Within WC, fcc K (remark: doubtful: it includes the strain energy of another functional's geometry) is found to have an energy relative to the bcc structure of 1.91 meV/atom.

body-centered cubic Li (initially I-43d) was studied in PET-OMat-S (machine-learned potential), where its energy relative to the bcc structure equals 0.00 meV/atom.